Calculated properties

Cu3Ti2 [I4/mmm] by DFT (PBEsol) (remark: other calculations of this phase find no net moment) → total spin moment 0.7 μB/formula unit
Cr2NiS4 [C2/m] by DFT (PBEsol) (remark: other calculations of this phase find no net moment) → total magnetic moment 4.27 μB/formula unit
NH4AlF4 [P4_2/mbc] by r2SCAN+rVV10 → magnetic moment 0.00 μB/formula unit
CaCsIBr2 [I4/mcm] by r2SCAN0 → magnetic moment 0.00 μB/formula unit